{"formula": "orthorhombic Zn2CrS4", "sg": "#40", "xc": "PBEsol+DMFT", "largest long-lived d-shell local moment in the paramagnetic state [μB]": 2.034, "largest instantaneous d-electron local moment [μB]": 2.596}
{"formula": "cubic PbSe(111) covered by trigonal CaCd2As2(0001)", "xc": "r2SCAN+rVV10", "work per unit area to separate the interface into two free surfaces [J/m²]": 0.662, "minimum distance across the interface d_min [Å]": 2.81, "interface dipole (ID) [eV]": 0.387}
{"formula": "rhombohedral CdZn3O4", "sg": "#160", "case": "3 GPa", "xc": "PET-OMAD-S (machine-learned potential)", "remark": "without LO-TO splitting", "top zone-centre optical mode [1/cm]": 588}
{"formula": "triclinic C14H15ClO2S", "sg": "#2", "xc": "r2SCAN+rVV10", "3p-projected electron count per S site in the occupied bands": 2.8, "barycentre of the filled part of the S 3p band referenced to the valence band edge Ev [eV]": -4.89, "3p-projected electron count per Cl site in the occupied bands": 5.1, "barycentre of the filled part of the Cl 3p band referenced to the valence band edge Ev [eV]": -3.32}
{"formula": "rhombohedral K2TlPu3O12", "sg": "#166", "xc": "r2SCAN+U", "μ0M [T]": 0.037}
{"formula": "trigonal Sn4CGe3", "sg": "#156", "case": "+5.4% [0001]/[1-100] shear strain", "xc": "GGA-PBEsol", "density of electronic states g(E) within roughly 0.2 eV on either side of the Fermi level [states/eV per atom]": 0.271, "E_strain [meV atom⁻¹]": 5.628, "τ_shear [GPa]": 1.327}
{"formula": "rhombohedral MgIn2N2", "sg": "#166", "xc": "r²SCAN", "electron Fröhlich parameter αe": 0.286, "stabilisation energy of the electron polaron [meV]": 18, "polaronic electron mass [m_e]": 0.095, "hole Fröhlich coupling constant": 0.946, "Eb (hole polaron) [meV]": 61, "hole polaron effective mass [m_e]": 0.76}
{"formula": "cubic Laves phase TiCo2", "case": "substitutional Ge impurity at the Ti site (GeTi), substitution level 1/8", "xc": "HSE06", "substitution energy E_sub [eV]": -11.74}